When CoFeMn2Ni12 [Pmmm] is calculated with PBEsol, the unit-cell volume is 170.9 Å³, the number of atoms in the cell is 16 and the volume per atom is 10.68 Å³.

We ran r2SCAN+U on CaFe4O16P4 [P1] and found that its unit-cell volume (25 atoms) is 383.8 Å³ and its volume per atom is 15.35 Å³.

We ran r2SCAN on F5K3O2U [I41/a] and found that its unit-cell volume is 1504 Å³, its number of formula units Z is 8 and its volume per atom is 17.09 Å³.

When Au2MnZrSe4 [Fmm2] is calculated with optPBE-vdW, the unit-cell volume (32 atoms) is 868.8 Å³.

When C3GeSi4 [P-4m2] is calculated with PET-OMAD-S (machine-learned potential), the unit-cell volume (Z = 1) is 99.22 Å³.

When C10H18Br2N4Se2Sn [P-1] is calculated with r2SCAN+D3(BJ), the unit-cell volume is 421.8 Å³ and the number of formula units Z is 1.

We ran WC on titanium(IV) oxide (TiO2) [P63/mmc] and found that its unit-cell volume (12 atoms) is 288.6 Å³.

When Al3AuLa2 [Fmmm] is calculated with r2SCAN, the unit-cell volume is 1194 Å³ and the number of formula units Z is 8.

When Mg2TiZn6 [P6/mmm] is calculated with HSE06, the unit-cell volume (9 atoms) is 146.7 Å³.

When Cu3HgO4 [P-1] is calculated with r2SCAN+U, the unit-cell volume is 95.52 Å³, the number of formula units Z is 1 and the volume per atom is 11.94 Å³.

We ran r2SCAN on Ba2F6OTi [Cc] and found that its unit-cell volume is 614.8 Å³ and its number of formula units Z is 4.

When Ag3AsMg2O6 [Cm] is calculated with r2SCAN, the unit-cell volume is 341.0 Å³, the number of formula units Z is 2 and the volume per atom is 14.21 Å³.